At the r²SCAN level, ZrTa4Mo5 [P4/mmm, #123] shows a DOS at E_F with SOC of 0.85 per eV per atom. According to Stillinger-Weber (force field), CdZn4Se4Te [Cm, #8] has a V/N of 24.9 Å³ per atom. At the GGA-PBEsol level, PdZn [C2/m, #12] shows a frequency of the lowest Γ-point optical mode (negative values denote imaginary frequencies) of 73.12 cm^-1. According to r2SCAN+rVV10, HfZr2Se6 [P-31m, #162] has a calculated min. direct gap (incl. SOC) of 1.30 eV. At the r2SCAN with HSE06 band edges level, Mg_Al in CuAl3P2Se2 [P-4m2, #115] (Wyckoff 2f, x = 0.5, y = 0.5, z = 0.26) shows a (0/−) defect level above the top of the valence band of 0.18 eV and a (0/−) defect level below the bottom of the conduction band of 1.73 eV. According to r²SCAN, Mn4AsP3 [Pmm2, #25] has a d ln μ/d ln V of the magnetic moment μ of 1.11 and an incompressibility K of 68.2 GPa. At the r2SCAN+rVV10 with HSE06 band edges level, interstitial Se in Sr4Se3S [P4/mmm] shows a (2+/+) defect level above the top of the valence band of 0.03 eV, a (2+/+) defect level below the bottom of the conduction band of 3.07 eV, a (+/0) defect level above the top of the valence band of 0.26 eV and a (+/0) defect level below the bottom of the conduction band of 2.85 eV. At the r²SCAN level, CaAg2US4 [Cm, #8] shows a volume magnetization μ_0M of 0.13 T. According to GGA-PBEsol, ScPd2CuGa2 [P-3m1, #164] has a compression modulus of 128 GPa. At the r2SCAN+rVV10 with HSE06 band edges level, V_S in WMoS4 [P-6m2, #187] (Wyckoff site 2g, x = 0, y = 0, z = 0.38, growth conditions minimizing the defect's E_form) shows an E_form at the VBM (q = 0) of 1.78 eV, an E_form at the VBM (q = -1) of 2.73 eV and an E_form at the VBM (q = -2) of 4.48 eV. At the r²SCAN level, LaScIr [P4/nmm, #129] shows a D_calc of 8.73 g/cc. According to r²SCAN, InF [P4/nmm] has a D_calc of 5.58 g/cc, an E_coh per atom of 3.49 eV/atom and an electronic density of states at the Fermi level N(E_F) of 0.018 per eV per atom. At the r²SCAN level, HfV5 [P2/m] (on the lattice of TiV5) shows a compression modulus of 199 GPa. At the r2SCAN+rVV10 with HSE06 band edges level, Si_P in GeP2 (germanium diphosphide) [Pbam, #55] (Wyck. 4h, x/a = 0.11, y/b = 0.61, z/c = 0.5, allowed chemical potentials that minimize the defect's E_f) shows an E_form at the VBM (q = +1) of 1.67 eV, an E_form at the VBM (q = 0) of 1.36 eV and an E_form at the VBM (q = -1) of 2.14 eV. According to r2SCAN+rVV10, a CrSb (10-10) (P63/mmc)/CaMg2N2 (10-11) (P-3m1) junction has a shortest nearest-neighbor distance across the interface of 2.20 Å and an interfacial dipole energy of 2.91 eV. At the r2SCAN+rVV10 level, an Ag (111) (Fm-3m)/Te (10-10) (P3121) junction (remark: this method failed a lab check: work of separation) shows a W_sep of 0.85 J/m². At the r²SCAN level, NaTl-type NaIn(100) (outermost layer NaIn, subsurface NaIn) shows a scalar surface stress ½ Tr f (positive if tensile) of 1.1 N/m. According to r²SCAN, CaNiRuGe2 [I-4m2, #119] has an intrinsic resistivity at 300 K of 15.9 μΩ·cm. At the r²SCAN level, Ni3PtCu [C2/m, #12] shows a worst-axis ρ_0λ of 12.7 ×10⁻¹⁶ Ω m² and a spin polarization of the current of 44 %. At the r2SCAN+rVV10 level, Ag(O2)2F [C2/m, #12] shows a net magnetic moment μ of 0.00 μ_B/atom. According to r²SCAN, Ni3PdO [Pm-3m, #221] has a R at λ = 450 nm of 51 %, a R at λ = 550 nm of 50 %, a R at λ = 633 nm of 53 % and a R at λ = 650 nm of 54 %. At the r2SCAN+rVV10 level, CdGaCl4 [P-1, #2] shows a Cd 4d orbital occupancy per atom of 10, a DOS-weighted average of E − E_VBM over occupied Cd 4d states of -7.44 eV, a Ga 4s orbital occupancy per atom of 0.9, a DOS-weighted average of E − E_VBM over occupied Ga 4s states of -9.27 eV, a Ga 4p orbital occupancy per atom of 1.5 and a Cl 3p orbital occupancy per atom of 5.4. According to r²SCAN, BaAg5Al2 [Immm, #71] has a Re ε_r at 633 nm wavelength of -17 and an absorptive part ε_2 of the complex permittivity for 633 nm light of 11. According to r²SCAN, CaLaNiAu [Amm2, #38] has a plasma energy of 3.77 eV, an rms Fermi velocity ⟨v_F²⟩^(1/2) of 4.16 ×10⁵ m/s, a figure of merit ρ_0λ of 15.7 ×10⁻¹⁶ Ω m², a min. plasma freq. of 2.88 eV, a Drude plasma energy (maximum over directions) of 4.22 eV and a figure of merit ρλ along the optimal transport axis of 13.6 ×10⁻¹⁶ Ω m².